Simulation summary

r2SCAN, against HSE06's band edges run on Cd4ZnS5 (R3m, no. 160), silver-for-cadmium substitution finished: acceptor ionization energy = 0.92 eV, deepest defect energy level (above the VBM or below the CBM, whichever is closer) = 0.92 eV, defect PL peak position = 1.01 eV, classical barrier for nonradiative carrier capture = 0.99 eV
r2SCAN+rVV10, against HSE06's band edges run on Ag2HgGeTe2S2 (C2, no. 5), phosphorus-for-sulfur substitution finished: acceptor ionization energy = 0.54 eV, deepest defect energy level (above the VBM or below the CBM, whichever is closer) = 0.33 eV
r2SCAN, against HSE06's band edges run on Ba3SrTi4O12 (I4mm, no. 107), zinc-for-titanium substitution finished: acceptor ionization energy = 0.22 eV, deepest defect energy level (above the VBM or below the CBM, whichever is closer) = 0.36 eV
r2SCAN, against HSE06's band edges run on bismuth silicon oxide (Bi12SiO20) (I23, no. 197), copper-for-bismuth substitution finished: acceptor ionization energy = 0.95 eV, deepest defect energy level (above the VBM or below the CBM, whichever is closer) = 1.47 eV